Simulation summary

[GGA-PBE] Ge7Sn3 [Imm2]: conventional cell volume = 552.9 Å³, number of formula units Z = 2
[r²SCAN] Mg-Hf-Rh-In compound Mg2HfRh4In [P4/mmm]: conventional cell volume (8 atoms) = 125.4 Å³, volume per atom = 15.68 Å³